When the (100) surface of Ba2ScO3F (I4mm) (ending in Ba2ScO3F over Ba2ScO3F) is calculated with r2SCAN, the Δz of surface F (positive away from the slab center) is -0.31 Å and the Δz of surface Sc (positive away from the slab center) is -0.12 Å.
We ran r2SCAN+rVV10 with HSE06 band edges on Li on Cd's site in HgCd2S3 (Cc) (site 4a at 0.5 0.08 0.5, in the growth that favours it most) (remark: further charges may be stable) and found that its formation energy at the VBM for charge state +1 is 0.92 eV and its formation energy at the VBM for charge state -1 is 1.21 eV.
When MgZrMn2Ge2 (P4mm) is calculated with r2SCAN, the d ln μ/d ln V of the magnetic moment μ is 0.85 and the bulk modulus is 91.6 GPa.
When InTlCl2F4 (C2/m) is calculated with LDA (remark: doubtful: it includes the strain energy of another functional's geometry), the ΔH_f is -1.88 eV atom⁻¹.
When alpha-PbO2 (Pbcn) (at 2 GPa) is calculated with PBEsol, the theoretical E_g is 0.00 eV. In the lab, PbO2 (β, P42/mnm) at ambient pressure shows an optical gap of 1.7 eV.
When ZrLaS3 (Cmcm) is calculated with r2SCAN, the ΔH_f is -2.18 eV atom⁻¹.
We ran r2SCAN+rVV10 on ZnGdRbTe3 (Cmcm) and found that its hole effective mass along a is 0.20 m0, its effective hole mass parallel to b is 2.0 m0 and its m_h* (∥ c) is 2.0 m0.
We ran r2SCAN on Na5SiP3 (P21/c) and found that its m_e*[010] is 0.61 m0, its m_e* (⊥ ab) is 0.81 m0 and its a-axis electron effective mass is 2.1 m0.